DFT results

TlAu3O2 [P-3m1] | MACE-MPA-0 (machine-learned potential) (remark: doubtful: it relaxed to a cell whose proportions differ from the given one's by over 8%) | volume of the unit cell 142.6 Å³ | number of atoms in the cell 6 | volume per atom 23.76 Å³
RuPt [P4/mmm] | HSEsol | volume of the unit cell 27.67 Å³ | number of atoms in the cell 2
AgIn2AsSe2 [I-4m2] | PET-OMAD-S (machine-learned potential) | volume of the unit cell 331.8 Å³ | number of formula units Z 2
NiRh2Se2 [Ibam] | r2SCAN meta-GGA | volume of the unit cell (Z = 4) 301.0 Å³ | volume per atom 15.05 Å³
MgTlO6Br [P-31m] | DFT (PBEsol) | volume of the unit cell (18 atoms) 227.2 Å³
CrB-type SrGe [Cmcm] | r2SCAN meta-GGA | volume of the unit cell (8 atoms) 230.2 Å³
CdAl4 [R-3m] | DFT (PBEsol) | volume of the unit cell (hexagonal axes) 260.7 Å³ | number of formula units Z 3
K2Li4BiSb [Pmm2] | HISS | volume of the unit cell 227.1 Å³ | number of formula units Z 1
LaSbO4 [C2/c] | HSE06 hybrid DFT | volume of the unit cell (Z = 4) 333.0 Å³
SbH [Aem2] | PBEsol+D3 | volume of the unit cell (8 atoms) 151.4 Å³
rocksalt EuTe | PBE+D3 | volume of the unit cell 264.7 Å³ | number of formula units Z 4
In2ThSnTe4 [P2/m] | r²SCAN+rVV10 | volume of the unit cell (8 atoms) 278.3 Å³
Ni3AgSn2Bi [Cm] | DFT (PBEsol) | volume of the unit cell 245.0 Å³ | number of formula units Z 2
VW2Ta3C6 [P-6] | DFT (PBEsol) | volume of the unit cell 133.5 Å³ | number of formula units Z 1 | volume per atom 11.13 Å³
TiTaC2 [R3m] | DFT-LDA | volume of the unit cell (hexagonal axes) 125.8 Å³ | number of atoms in the cell 12 | volume per atom 10.48 Å³
anti-Th3P4-type La4Sb3 | DFT (PBE) | volume of the unit cell (Z = 4) 916.7 Å³
BaCoAsO6 [P312] | HSE06 hybrid DFT | volume of the unit cell 119.6 Å³ | number of atoms in the cell 9 | volume per atom 13.29 Å³
Nb3TiMo4 [P4/mmm] | r2SCAN meta-GGA | volume of the unit cell (Z = 1) 131.5 Å³
Fe6SnPb2Si3 [P3m1] | PET-OMat-S (machine-learned potential) | volume of the unit cell 188.8 Å³ | number of atoms in the cell 12
MnFe3Pt2Ni2 [Amm2] | DFT (PBEsol) | volume of the unit cell 197.9 Å³ | number of formula units Z 2
KSrHgBi [F-43m] | r2SCAN meta-GGA | volume of the unit cell 550.6 Å³ | number of atoms in the cell 16
Ru2BiO6 [P-31m] | OFR2 | volume of the unit cell 112.1 Å³ | number of atoms in the cell 9
Ti2CrAg [P4/mmm] | revTPSS | volume of the unit cell 60.31 Å³ | number of atoms in the cell 4
Ca2BeN2 [I4/mmm] | r2SCAN meta-GGA | volume of the unit cell (10 atoms) 144.2 Å³ | volume per atom 14.42 Å³
GeSi2 [I4_1/amd] | DFT (PBEsol) | volume of the unit cell 250.0 Å³ | number of atoms in the cell 12
Sn2V4C3Ge3 [P3m1] | rev-vdW-DF2 | volume of the unit cell (12 atoms) 200.2 Å³
K4MnO3I2 [P21/m] | r²SCAN+rVV10 | volume of the unit cell 583.8 Å³ | number of atoms in the cell 20
TiTaVRh [F-43m] | DFT-LDA | volume of the unit cell 230.7 Å³ | number of atoms in the cell 16
NaLi2PdH3 [P4/mmm] | DFT (PBEsol) | volume of the unit cell (Z = 1) 75.67 Å³
SrGa2Al2 [I4/mmm] | r2SCAN meta-GGA | volume of the unit cell (Z = 2) 209.1 Å³
ordered Ge0.875Si0.125 [Cm] | PET-OMAD-S (machine-learned potential) | volume of the unit cell 358.0 Å³ | number of atoms in the cell 16
LaRu2As2 [I4/mmm] | PET-OMat-S (machine-learned potential) | volume of the unit cell (10 atoms) 192.8 Å³ | volume per atom 19.28 Å³